Calculated properties

[DFT (r2SCAN)] BaPdSn2Si in I4mm (remark: metallic, and in good metals electrons carry most of the heat): bulk/shear modulus ratio = 1.90, longitudinal acoustic velocity = 4.13 km s⁻¹, transverse elastic wave velocity v_t = 2.30 km s⁻¹, average acoustic velocity = 2.56 km s⁻¹, θ_Debye = 262 K, glass limit of κ_lat = 0.57 W/mK
[r²SCAN+U] InGa2MoO6 in C2/c: bulk/shear modulus ratio = 2.72, longitudinal acoustic velocity = 6.47 km s⁻¹, transverse elastic wave velocity v_t = 3.21 km s⁻¹, average acoustic velocity = 3.61 km s⁻¹, θ_Debye = 467 K, glass limit of κ_lat = 1.4 W/mK
[r²SCAN+rVV10] GeF4 in I-43m: bulk/shear modulus ratio = 2.83, longitudinal acoustic velocity = 2.51 km s⁻¹, transverse elastic wave velocity v_t = 1.23 km s⁻¹, average acoustic velocity = 1.38 km s⁻¹, θ_Debye = 168 K, glass limit of κ_lat = 0.46 W/mK
[DFT (r2SCAN)] Cr2Rh3Pt3 in Pmmm (remark: metallic, and in good metals electrons carry most of the heat): bulk/shear modulus ratio = 1.81, longitudinal acoustic velocity = 5.26 km s⁻¹, transverse elastic wave velocity v_t = 2.97 km s⁻¹, average acoustic velocity = 3.30 km s⁻¹, θ_Debye = 406 K, glass limit of κ_lat = 1.1 W/mK
[r²SCAN+rVV10] RbInTe2 in I4/mcm: bulk/shear modulus ratio = 1.56, longitudinal acoustic velocity = 2.69 km s⁻¹, transverse elastic wave velocity v_t = 1.58 km s⁻¹, average acoustic velocity = 1.75 km s⁻¹, θ_Debye = 158 K, glass limit of κ_lat = 0.30 W/mK
[DFT (r2SCAN)] Ag2S in Cmcm: bulk/shear modulus ratio = 3.75, longitudinal acoustic velocity = 2.65 km s⁻¹, transverse elastic wave velocity v_t = 1.17 km s⁻¹, average acoustic velocity = 1.33 km s⁻¹, θ_Debye = 144 K, glass limit of κ_lat = 0.37 W/mK [lab value: Ag2S (α, monoclinic, P21/c): Debye temperature 70 K]
[DFT (r2SCAN)] La2ScAg2 in P4/mbm (remark: metallic, and in good metals electrons carry most of the heat): bulk/shear modulus ratio = 4.16, longitudinal acoustic velocity = 3.35 km s⁻¹, transverse elastic wave velocity v_t = 1.43 km s⁻¹, average acoustic velocity = 1.61 km s⁻¹, θ_Debye = 159 K, glass limit of κ_lat = 0.38 W/mK
[DFT (r2SCAN)] Ba4SrAu2O8 in I4/mmm: bulk/shear modulus ratio = 2.85, longitudinal acoustic velocity = 4.16 km s⁻¹, transverse elastic wave velocity v_t = 2.03 km s⁻¹, average acoustic velocity = 2.28 km s⁻¹, θ_Debye = 264 K, glass limit of κ_lat = 0.69 W/mK
[DFT (r2SCAN)] Sr2Pt in Pnnm (remark: metallic, and in good metals electrons carry most of the heat): bulk/shear modulus ratio = 1.90, longitudinal acoustic velocity = 2.95 km s⁻¹, transverse elastic wave velocity v_t = 1.64 km s⁻¹, average acoustic velocity = 1.83 km s⁻¹, θ_Debye = 162 K, glass limit of κ_lat = 0.31 W/mK
[r²SCAN+rVV10] La4BiSb2Se in P2/m (remark: metallic, and in good metals electrons carry most of the heat): bulk/shear modulus ratio = 1.76, longitudinal acoustic velocity = 3.95 km s⁻¹, transverse elastic wave velocity v_t = 2.25 km s⁻¹, average acoustic velocity = 2.50 km s⁻¹, θ_Debye = 231 K, glass limit of κ_lat = 0.45 W/mK
[r²SCAN+U+rVV10] V3O7 in Pmmn: bulk/shear modulus ratio = 1.63, longitudinal acoustic velocity = 6.06 km s⁻¹, transverse elastic wave velocity v_t = 3.52 km s⁻¹, average acoustic velocity = 3.91 km s⁻¹, θ_Debye = 507 K, glass limit of κ_lat = 1.4 W/mK
[DFT (r2SCAN)] Fe2Pd6Zn in Fmmm (remark: metallic, and in good metals electrons carry most of the heat): bulk/shear modulus ratio = 3.50, longitudinal acoustic velocity = 4.72 km s⁻¹, transverse elastic wave velocity v_t = 2.15 km s⁻¹, average acoustic velocity = 2.42 km s⁻¹, θ_Debye = 297 K, glass limit of κ_lat = 0.85 W/mK
[r²SCAN+rVV10] BaSrCdSb2 in Cmc21: bulk/shear modulus ratio = 1.66, longitudinal acoustic velocity = 3.38 km s⁻¹, transverse elastic wave velocity v_t = 1.96 km s⁻¹, average acoustic velocity = 2.17 km s⁻¹, θ_Debye = 198 K, glass limit of κ_lat = 0.38 W/mK
[DFT (r2SCAN)] β-LiAsSe2: bulk/shear modulus ratio = 1.47, longitudinal acoustic velocity = 3.14 km s⁻¹, transverse elastic wave velocity v_t = 1.88 km s⁻¹, average acoustic velocity = 2.08 km s⁻¹, θ_Debye = 218 K, glass limit of κ_lat = 0.48 W/mK
[DFT (r2SCAN)] RhGeO4 in I41md: bulk/shear modulus ratio = 2.09, longitudinal acoustic velocity = 7.94 km s⁻¹, transverse elastic wave velocity v_t = 4.29 km s⁻¹, average acoustic velocity = 4.79 km s⁻¹, θ_Debye = 664 K, glass limit of κ_lat = 2.0 W/mK
[r²SCAN+rVV10] C13H23N3O3 in P1: bulk/shear modulus ratio = 2.61, longitudinal acoustic velocity = 3.87 km s⁻¹, transverse elastic wave velocity v_t = 1.95 km s⁻¹, average acoustic velocity = 2.19 km s⁻¹, θ_Debye = 323 K, glass limit of κ_lat = 1.1 W/mK
[DFT (r2SCAN)] Sc8Ru2Zn in Imm2 (remark: metallic, and in good metals electrons carry most of the heat): bulk/shear modulus ratio = 3.05, longitudinal acoustic velocity = 5.06 km s⁻¹, transverse elastic wave velocity v_t = 2.42 km s⁻¹, average acoustic velocity = 2.72 km s⁻¹, θ_Debye = 296 K, glass limit of κ_lat = 0.73 W/mK
[r²SCAN+rVV10] HfBi2 in Pnnm (remark: metallic, and in good metals electrons carry most of the heat): bulk/shear modulus ratio = 1.85, longitudinal acoustic velocity = 3.31 km s⁻¹, transverse elastic wave velocity v_t = 1.86 km s⁻¹, average acoustic velocity = 2.07 km s⁻¹, θ_Debye = 207 K, glass limit of κ_lat = 0.44 W/mK
[r²SCAN+U] CaMnSnO4 in Imma: bulk/shear modulus ratio = 3.68, longitudinal acoustic velocity = 6.04 km s⁻¹, transverse elastic wave velocity v_t = 2.70 km s⁻¹, average acoustic velocity = 3.05 km s⁻¹, θ_Debye = 379 K, glass limit of κ_lat = 1.1 W/mK
[DFT (r2SCAN)] SrCuGaAl in R3m (remark: metallic, and in good metals electrons carry most of the heat): bulk/shear modulus ratio = 1.62, longitudinal acoustic velocity = 4.72 km s⁻¹, transverse elastic wave velocity v_t = 2.74 km s⁻¹, average acoustic velocity = 3.04 km s⁻¹, θ_Debye = 322 K, glass limit of κ_lat = 0.72 W/mK
[DFT (r2SCAN)] Ca3CuRhO6 in C2/c: bulk/shear modulus ratio = 2.08, longitudinal acoustic velocity = 6.36 km s⁻¹, transverse elastic wave velocity v_t = 3.44 km s⁻¹, average acoustic velocity = 3.84 km s⁻¹, θ_Debye = 499 K, glass limit of κ_lat = 1.4 W/mK
[DFT (r2SCAN)] IrPt8 in I4/mmm (remark: metallic, and in good metals electrons carry most of the heat): bulk/shear modulus ratio = 3.74, longitudinal acoustic velocity = 4.15 km s⁻¹, transverse elastic wave velocity v_t = 1.84 km s⁻¹, average acoustic velocity = 2.08 km s⁻¹, θ_Debye = 250 K, glass limit of κ_lat = 0.71 W/mK
[DFT (r2SCAN)] Sc3Pd4Al in I4/mmm (remark: metallic, and in good metals electrons carry most of the heat): bulk/shear modulus ratio = 3.70, longitudinal acoustic velocity = 4.95 km s⁻¹, transverse elastic wave velocity v_t = 2.21 km s⁻¹, average acoustic velocity = 2.49 km s⁻¹, θ_Debye = 289 K, glass limit of κ_lat = 0.79 W/mK
[r²SCAN+rVV10] C10H6N2O2 in P-1: bulk/shear modulus ratio = 2.30, longitudinal acoustic velocity = 3.82 km s⁻¹, transverse elastic wave velocity v_t = 2.00 km s⁻¹, average acoustic velocity = 2.24 km s⁻¹, θ_Debye = 306 K, glass limit of κ_lat = 0.92 W/mK
[DFT (r2SCAN)] YOF in Pbca: bulk/shear modulus ratio = 2.04, longitudinal acoustic velocity = 6.75 km s⁻¹, transverse elastic wave velocity v_t = 3.68 km s⁻¹, average acoustic velocity = 4.10 km s⁻¹, θ_Debye = 518 K, glass limit of κ_lat = 1.4 W/mK
[DFT (r2SCAN)] HfTi2AlN in Cmcm (remark: metallic, and in good metals electrons carry most of the heat): bulk/shear modulus ratio = 1.35, longitudinal acoustic velocity = 6.59 km s⁻¹, transverse elastic wave velocity v_t = 4.02 km s⁻¹, average acoustic velocity = 4.44 km s⁻¹, θ_Debye = 539 K, glass limit of κ_lat = 1.4 W/mK
[DFT (r2SCAN)] Sr3ZnIn2 in Cmmm (remark: metallic, and in good metals electrons carry most of the heat): bulk/shear modulus ratio = 2.44, longitudinal acoustic velocity = 3.08 km s⁻¹, transverse elastic wave velocity v_t = 1.58 km s⁻¹, average acoustic velocity = 1.77 km s⁻¹, θ_Debye = 166 K, glass limit of κ_lat = 0.34 W/mK
[DFT (r2SCAN)] Sr6Sn2N in P-3m1: bulk/shear modulus ratio = 1.51, longitudinal acoustic velocity = 3.62 km s⁻¹, transverse elastic wave velocity v_t = 2.14 km s⁻¹, average acoustic velocity = 2.37 km s⁻¹, θ_Debye = 222 K, glass limit of κ_lat = 0.43 W/mK
[r²SCAN+rVV10] BaAu2SbAs in P21/m (remark: metallic, and in good metals electrons carry most of the heat): bulk/shear modulus ratio = 2.67, longitudinal acoustic velocity = 3.43 km s⁻¹, transverse elastic wave velocity v_t = 1.72 km s⁻¹, average acoustic velocity = 1.92 km s⁻¹, θ_Debye = 197 K, glass limit of κ_lat = 0.45 W/mK
[DFT (r2SCAN)] Zr4RhZn3 in P4/mmm (remark: metallic, and in good metals electrons carry most of the heat): bulk/shear modulus ratio = 3.28, longitudinal acoustic velocity = 4.84 km s⁻¹, transverse elastic wave velocity v_t = 2.26 km s⁻¹, average acoustic velocity = 2.54 km s⁻¹, θ_Debye = 288 K, glass limit of κ_lat = 0.75 W/mK
[DFT (r2SCAN)] LaNiIn in P-62m (remark: metallic, and in good metals electrons carry most of the heat): bulk/shear modulus ratio = 3.00, longitudinal acoustic velocity = 3.79 km s⁻¹, transverse elastic wave velocity v_t = 1.82 km s⁻¹, average acoustic velocity = 2.05 km s⁻¹, θ_Debye = 216 K, glass limit of κ_lat = 0.52 W/mK
[DFT (r2SCAN)] Ho2Ni2Sn in P4/mbm (remark: metallic, and in good metals electrons carry most of the heat): bulk/shear modulus ratio = 2.47, longitudinal acoustic velocity = 3.90 km s⁻¹, transverse elastic wave velocity v_t = 2.00 km s⁻¹, average acoustic velocity = 2.24 km s⁻¹, θ_Debye = 249 K, glass limit of κ_lat = 0.61 W/mK